Within PBEsol, Ru2CaSrO6 (I-42m) (remark: another spin order may be lower) is found to have a total spin moment per formula unit of 3.13 μB.

Li2NiC2O6 (P21/c) was studied in r2SCAN (remark: the magnetic order is undecided), where its total spin moment per formula unit equals 2.00 μB.

perovskite SnCaO3 was studied in r2SCAN+rVV10, where its total spin moment per formula unit equals 0.00 μB.

Within HSE06+D3, ZrNF (P-421m) is found to have a total spin moment per formula unit of 0.00 μB.

Within r2SCAN+rVV10, NiAg9Ta2 (P4/mmm) (remark: another spin order may be lower) is found to have a total spin moment per formula unit of 4.26 μB.

Ni8PtPdCo2 (C2/m) was studied in HSE06 (remark: another spin order may be lower), where its total spin moment per formula unit equals 12.30 μB.

Within PBE, SrAlH4Cl (Pmmn) is found to have a total spin moment per formula unit of 0.00 μB.

Within r2SCAN, Ga2Fe3 (R-3m) is found to have a total spin moment per formula unit of 7.52 μB.

Fe2Co4SiGe3 (Pmm2) was studied in PBEsol (remark: another spin order may be lower), where its total spin moment per formula unit equals 4.96 μB.

Within r2SCAN, CeCoIn5 (P4/mmm) is found to have a total spin moment per formula unit of 0.00 μB.

Cu2K3HP4O14 (P-1) was studied in r2SCAN, where its total spin moment per formula unit equals 0.00 μB.

Within r2SCAN, KNiSn3 (Pm-3m) is found to have a total spin moment per formula unit of 0.00 μB.

W2Cl6F (P42/mmc) was studied in r2SCAN+U, where its total spin moment per formula unit equals 0.00 μB.

Within r2SCAN, C15 Mg2La is found to have a total spin moment per formula unit of 0.00 μB.

Within PBE, Ni4PtPd2Fe (P4mm) (remark: another spin order may be lower) is found to have a total spin moment per formula unit of 6.36 μB.

Within r2SCAN+U, MgCu3O4 (P42/m) is found to have a total spin moment per formula unit of 0.00 μB.

Within r2SCAN+rVV10, Ti3Ag (Pm-3m) is found to have a total spin moment per formula unit of 3.37 μB.

Within TPSS, SnCoO3 (R-3) (remark: other calculations of this phase find no net moment) is found to have a total spin moment per formula unit of 3.0 μB.

Within r2SCAN, tetragonal Heusler SnFeRh2 is found to have a total spin moment per formula unit of 4.13 μB.

Within r2SCAN, La2Rh2Pb (P4/mbm) is found to have a total spin moment per formula unit of 0.00 μB.

Within HSE06, Heusler SnMnNi2 (Fm-3m) is found to have a total spin moment per formula unit of 4.74 μB.

Within r2SCAN, V2Mn3Ga3 (Immm) is found to have a total spin moment per formula unit of 3.51 μB.

Ca3CrN3 (R-3) was studied in r2SCAN, where its total spin moment per formula unit equals 0.00 μB.

Bi3Ca13Se4I9 (R3) was studied in r2SCAN, where its total spin moment per formula unit equals 0.00 μB.

Within r2SCAN+SOC, Ni2PtFe (P4/mmm) is found to have a total spin moment per formula unit of 5.21 μB.

Ba3Ra2Br10 (Immm) was studied in r2SCAN+rVV10, where its total spin moment per formula unit equals 0.00 μB.

Sn2SbAs (R-3m) was studied in r2SCAN+rVV10, where its total spin moment per formula unit equals 0.00 μB.

Within r2SCAN, InNi4Gd (F-43m) is found to have a total spin moment per formula unit of 6.77 μB.

K3OCl (Cmcm) was studied in r2SCAN, where its total spin moment per formula unit equals 0.00 μB.

Ag24AsP7Se32 (Cm) was studied in r2SCANh, where its total spin moment per formula unit equals 0.00 μB.

SnPtSm (P-62m) was studied in PBE (remark: 4f moments left out), where its total spin moment per formula unit equals 0.00 μB.

Within r2SCAN, CaZn2Si2 (I4/mmm) is found to have a total spin moment per formula unit of 0.00 μB.